Pt5InSi (P4/mmm)
functional: r²SCAN
bare Drude plasma energy: 4.62 eV
lowest of the three principal unscreened plasma energies: 4.29 eV
lowest bulk plasmon energy: 17.59 eV
−Re(ε)/Im(ε) at a wavelength of 633 nm: 0.07
solar absorptance of an opaque sample: 38 %
fraction of daylight transmitted by a 10-nm-thick film: 18 %

Zr2Si (I4/mcm)
functional: r²SCAN
bare Drude plasma energy: 3.56 eV
lowest of the three principal unscreened plasma energies: 2.78 eV
lowest bulk plasmon energy: 17.60 eV
solar absorptance of an opaque sample: 44 %
fraction of daylight transmitted by a 10-nm-thick film: 25 %
hyperbolic bandwidth: 0.00 eV